Crystal; Space group; Method; r²SCAN+U emission energy Eem of Mn²⁺ [eV]
MgAl2S4; R-3m; r2SCAN+U, scaled to measurement; 1.59
Lu3Mg2GaHf2O12; I41/acd, No. 142; r2SCAN+U, scaled to measurement; 2.12
CaZnZrF8; I-4; r2SCAN+U, scaled to measurement; 2.27
double perovskite barium magnesium tungstate; -; r2SCAN+U, scaled to measurement; 1.56